lithium samarium yttrium telluride Li3Sm2YTe6 (space group C2/m, #12)
functional: r2SCAN+rVV10
V/N: 29.1 Å³/atom

Y-Co-Ni-Zn compound Y2CoNiZn (space group Imm2, #44)
functional: r2SCAN
elastic modulus c44: 25.2 GPa
elastic modulus c55: 45.0 GPa
elastic modulus c66: 38.5 GPa

La2PSb (space group P4/mmm)
functional: PET-OMat-S (machine-learned potential)
frequency of the lowest Γ-point optical mode (negative values denote imaginary frequencies): 55.65 cm-1

BaAg2SiTe2Se2 (space group C2, #5)
functional: r2SCAN + spin-orbit coupling
remark: The undoped crystal's own electrons and holes change the coefficient by 10 μV/K or more up to 10¹⁸ per cm³ at 600 K and up to 10¹⁹ at 900 K, and the second set's often at heavier doping and lower temperature too. Those values hang on the gap, and on giving electrons and holes the same relaxation time. r2SCAN usually makes a gap too narrow. HSE06 gives these bands a gap of 0.93 eV
undoped electrical conductivity over relaxation time along the third principal axis at room temperature: 2.9e-05 ×10¹⁸ per Ω m s
undoped electrical conductivity over relaxation time along the third principal axis at 600 K: 0.013 ×10¹⁸ per Ω m s
undoped electrical conductivity over relaxation time along the third principal axis at 900 K: 0.13 ×10¹⁸ per Ω m s

MoS2(0001) [P6_3/mmc]/Ta2O5(100) [C2/c] stack
functional: r2SCAN+rVV10
work of separation (WoS): 0.392 J/m^2
shortest interatomic distance across the interface: 2.98 angstrom
potential step due to the interface dipole: -0.129 eV

TlMnScBr6 (space group P-31c)
functional: r2SCAN+U+rVV10
4p-projected electron count per Br site in the occupied bands: 5.5
bromine 4p band centre (filled states only, valence band top at zero): -2.10 eV

magnesium sulphide (MgS) (space group R3m, #160)
functional: r2SCAN
band gap pressure coefficient: 87.4 meV/GPa
calculated band-gap deformation potential dE_g/d ln V: -5.23 eV
calculated change in the smallest direct energy gap per unit volumetric strain: -5.23 eV
bulk modulus B: 59.9 GPa
expt.: MgS (Fm-3m): bulk modulus = 78.9 GPa

Ti-Rh-Al compound TiRh2Al8 (space group Immm, #71)
functional: r2SCAN
average partial charge on titanium by Bader partitioning: 0.79 e
average partial charge on rhodium by Bader partitioning: -3.94 e
average partial charge on aluminum by Bader partitioning: 0.89 e

Mg2BeAsBr3 (space group P-3m1)
functional: G0W0 with spin-orbit coupling
calculated Eg: 2.73 eV

Zr3As2 (space group Pnma)
functional: HSE06
density of electronic states g(E) within roughly 0.4 eV on either side of the Fermi level: 0.425 states/eV per atom

ordered ZnGe0.5Si0.5N2 (space group P2_1, #4), substitutional Al impurity at the Zn site (Al_Zn), crystallographic site 2a located at 0.41, 0.5, 0.88
functional: r2SCAN with HSE06 band edges
charge-state transition level (+/0) referenced to the VBM: 4.12 eV
charge-state transition level (+/0) under the CBM: 0.04 eV

SrYIn4O8 (space group R3m)
functional: r2SCAN
elastic modulus c11: 179 GPa
elastic modulus c12: 105 GPa
elastic modulus c13: 97.3 GPa
elastic modulus c33: 187 GPa
elastic modulus c44: 30.1 GPa
elastic modulus c14: 7.7 GPa